RuRhAl2 (P4/mmm) | r2SCAN meta-GGA | cell volume V 52.76 Å³ | number of atoms in the cell 4